Computed values

Calculations on a defect pair of phosphorus substituting for silicon and aluminum substituting for silicon in HfSiO4 (I41/amd) with r2SCAN (remark: Al_Si–P_Si(-2) has rearranged away from the named sites) yield a transition level above valence band (0/-2) of 5.10 eV.